- tetragonal SrRuO4 in I41/a: r2SCAN CBM effective mass 4.30 mₑ